Within GGA-PBE, O6 Pb1 Sr2 Zr1 (P4/mmm) is found to have a lowest q = 0 optical phonon frequency ν_opt (minus sign if imaginary) of -89.89 cm⁻¹.

Within GGA-PBEsol, MgZnTe2 (P-4m2) (+0.5% biaxial strain in the (001) plane) is found to have a lowest q = 0 optical phonon frequency ν_opt (minus sign if imaginary) of 54.28 cm⁻¹, a κl,avg (300 K) of 9.627 W/(m·K), a phonon thermal conductivity perpendicular to the c-axis at room temperature of 10.27 W/(m·K), a c-axis component of the lattice thermal conductivity tensor at room temperature of 8.342 W/(m·K) and an isotopically pure lattice thermal conductivity κ_pure at room temperature, averaged over x, y and z of 9.947 W/(m·K).

Within GGA-PBE, wakefieldite (yttrium vanadate) is found to have a lowest q = 0 optical phonon frequency ν_opt (minus sign if imaginary) of 100.0 cm⁻¹.

hcp niobium metal (P63/mmc) was studied in ADP (force field) (remark: doubtful: it relaxed to a cell whose proportions differ from the given one's by over 8%), where its lowest q = 0 optical phonon frequency ν_opt (minus sign if imaginary) equals 16.62 cm⁻¹.

LuNi2Ge2 (I4/mmm) was studied in GGA-PBEsol, where its lowest q = 0 optical phonon frequency ν_opt (minus sign if imaginary) equals 76.38 cm⁻¹.

Al5 Pt1 W2 (P4/mmm) was studied in PET-MAD-S 1.6 (machine-learned potential), where its lowest q = 0 optical phonon frequency ν_opt (minus sign if imaginary) equals -61.48 cm⁻¹.

Ag3 Ti1 (P4/mmm) was studied in GGA-PBEsol, where its lowest q = 0 optical phonon frequency ν_opt (minus sign if imaginary) equals 85.98 cm⁻¹, its ρab (phonon-limited, 300 K) equals 19.25 μΩ-cm, its ρph(300 K) along c equals 23.29 μΩ-cm, its electron-phonon coupling strength λ equals 0.504 and its mean free path of electrons at room temperature equals 6.172 nm.

Within LDA, dyscrasite (Ag3Sb) (Pmm2) is found to have a lowest q = 0 optical phonon frequency ν_opt (minus sign if imaginary) of 57.97 cm⁻¹.

Within MACE-MPA-0 (machine-learned potential), a sheet of ordered In0.5Ga0.5S is found to have a lowest q = 0 optical phonon frequency ν_opt (minus sign if imaginary) of 59.00 cm⁻¹.

B2 IrAl (Pm-3m) (-0.5% biaxial strain in the (001) plane) was studied in PET-OMat-S (machine-learned potential), where its lowest q = 0 optical phonon frequency ν_opt (minus sign if imaginary) equals 281.2 cm⁻¹.

Within GGA-PBEsol, chalcopyrite CuInS2 (I-42d) is found to have a lowest q = 0 optical phonon frequency ν_opt (minus sign if imaginary) of 72.32 cm⁻¹.

Within GGA-PBEsol, ordered AlAs0.5Sb0.5 (P-4m2) (ε_biax = +2% in the (001) plane, all other strains zero) is found to have a lowest q = 0 optical phonon frequency ν_opt (minus sign if imaginary) of 79.90 cm⁻¹.

Ge1 Pd1 Ru1 (F-43m) was studied in GGA-PBEsol, where its lowest q = 0 optical phonon frequency ν_opt (minus sign if imaginary) equals 200.2 cm⁻¹, its electron-phonon coupling strength λ equals 0.315 and its mean free path of electrons at room temperature equals 7.682 nm.

Al1 Cu2 Ru1 (Fm-3m) was studied in GGA-PBEsol, where its lowest q = 0 optical phonon frequency ν_opt (minus sign if imaginary) equals 183.8 cm⁻¹.

ZrMoCSi (R3m) was studied in PET-OMat-S (machine-learned potential), where its lowest q = 0 optical phonon frequency ν_opt (minus sign if imaginary) equals 150.2 cm⁻¹.

wurtzite CdS (P63mc) was studied in GGA-PBEsol, where its lowest q = 0 optical phonon frequency ν_opt (minus sign if imaginary) equals 41.41 cm⁻¹, its κl,avg (300 K) equals 14.07 W/(m·K), its phonon thermal conductivity perpendicular to the c-axis at room temperature equals 13.88 W/(m·K), its c-axis component of the lattice thermal conductivity tensor at room temperature equals 14.44 W/(m·K) and its isotopically pure lattice thermal conductivity κ_pure at room temperature, averaged over x, y and z equals 14.82 W/(m·K). As measured, it has a thermal conductivity of 15.91 W/(m K) (298 K), a thermal conductivity of 14 W/(m K) (greenockite, in the basal plane) and a thermal conductivity of 0.2 W/(cm K) (wurtzite, along c).

Within GGA-PBEsol, Al1 In2 P3 (P-3m1) is found to have a lowest q = 0 optical phonon frequency ν_opt (minus sign if imaginary) of 84.73 cm⁻¹.

Within GGA-PBEsol, O1 P2 Si2 (Cmc21) is found to have a lowest q = 0 optical phonon frequency ν_opt (minus sign if imaginary) of 95.27 cm⁻¹, a direction-averaged optical dielectric constant of 7.970, a κl,avg (300 K) of 23.83 W/(m·K), an isotopically pure lattice thermal conductivity κ_pure at room temperature, averaged over x, y and z of 23.99 W/(m·K) and a direction-averaged n(0) of 2.823.

Within RPBE, layered LiCoO2 (R-3m) (+1.5% biaxial strain in the (0001) plane) is found to have a lowest q = 0 optical phonon frequency ν_opt (minus sign if imaginary) of 206.2 cm⁻¹.

Within MACE-MPA-0 (machine-learned potential), Ti2IrAl (P4/mmm) (remark: doubtful: it relaxed to a cell whose proportions differ from the given one's by over 8%) is found to have a lowest q = 0 optical phonon frequency ν_opt (minus sign if imaginary) of 108.7 cm⁻¹.

Within PET-MAD-S 1.6 (machine-learned potential), C3 Nb2 Ti1 (P-3m1) is found to have a lowest q = 0 optical phonon frequency ν_opt (minus sign if imaginary) of 122.5 cm⁻¹.

Ge1 Ru2 Ta1 (P4/mmm) was studied in GGA-PBEsol, where its lowest q = 0 optical phonon frequency ν_opt (minus sign if imaginary) equals 98.23 cm⁻¹.

Within PET-OMAD-S (machine-learned potential), Mo3 N4 V1 (P-6m2) is found to have a lowest q = 0 optical phonon frequency ν_opt (minus sign if imaginary) of 111.8 cm⁻¹.

Within SevenNet-0 (machine-learned potential), TiCuAl (F-43m) is found to have a lowest q = 0 optical phonon frequency ν_opt (minus sign if imaginary) of 264.2 cm⁻¹.

Mo1 N1 Zr1 (P3m1) was studied in GGA-PBEsol, where its lowest q = 0 optical phonon frequency ν_opt (minus sign if imaginary) equals 160.4 cm⁻¹, its ρab (phonon-limited, 300 K) equals 20.35 μΩ-cm, its ρph(300 K) along c equals 17.13 μΩ-cm, its electron-phonon coupling strength λ equals 0.353 and its mean free path of electrons at room temperature equals 7.809 nm.

antifluorite rubidium sulphide (Fm-3m) (under biaxial strain of -1.2% in the (110) plane) was studied in GGA-PBEsol, where its lowest q = 0 optical phonon frequency ν_opt (minus sign if imaginary) equals 83.31 cm⁻¹, its κl,avg (300 K) equals 2.800 W/(m·K) and its isotopically pure lattice thermal conductivity κ_pure at room temperature, averaged over x, y and z equals 2.816 W/(m·K).

Within PET-MAD-S 1.6+D3(BJ) (machine-learned potential), zinc germanium dinitride (R-3m) (under biaxial strain of -2.4% in the (0001) plane) is found to have a lowest q = 0 optical phonon frequency ν_opt (minus sign if imaginary) of 118.7 cm⁻¹, a κl,avg (300 K) of 11.22 W/(m·K), a phonon thermal conductivity perpendicular to the c-axis at room temperature of 12.97 W/(m·K), a c-axis component of the lattice thermal conductivity tensor at room temperature of 7.716 W/(m·K) and an isotopically pure lattice thermal conductivity κ_pure at room temperature, averaged over x, y and z of 11.58 W/(m·K).

Cu1 Mo1 (P4/mmm) was studied in GGA-PBE, where its lowest q = 0 optical phonon frequency ν_opt (minus sign if imaginary) equals 160.2 cm⁻¹.

WPdSi (F-43m) was studied in GGA-PBEsol, where its lowest q = 0 optical phonon frequency ν_opt (minus sign if imaginary) equals 171.5 cm⁻¹.

rock-salt SiC (Fm-3m) (+3.6% uniaxial strain along [111], other dimensions held) was studied in PET-OMat-S (machine-learned potential), where its lowest q = 0 optical phonon frequency ν_opt (minus sign if imaginary) equals 315.8 cm⁻¹.

hexagonal gallium(III) nitride (4 GPa) was studied in GGA-PBEsol, where its lowest q = 0 optical phonon frequency ν_opt (minus sign if imaginary) equals 136.2 cm⁻¹, its κl,avg (300 K) equals 251.2 W/(m·K), its phonon thermal conductivity perpendicular to the c-axis at room temperature equals 254.6 W/(m·K), its c-axis component of the lattice thermal conductivity tensor at room temperature equals 244.4 W/(m·K) and its isotopically pure lattice thermal conductivity κ_pure at room temperature, averaged over x, y and z equals 339.1 W/(m·K). Experimentally, GaN (P63mc) has a thermal conductivity of 2 W/(cm K) (single crystal, 1e+18 carriers per cm³, in the basal plane, 298 K, n-type, laser flash) and a thermal conductivity of 2 W/(cm K) (single crystal, 1e+18 carriers per cm³, along c, 298 K, n-type, laser flash). Experimentally, GaN (wurtzite, P63mc) at ambient pressure has a thermal conductivity of 2 W/(cm K).

Ge1 Mo1 Ti1 (P3m1) was studied in PET-OMat-S (machine-learned potential), where its lowest q = 0 optical phonon frequency ν_opt (minus sign if imaginary) equals 130.9 cm⁻¹.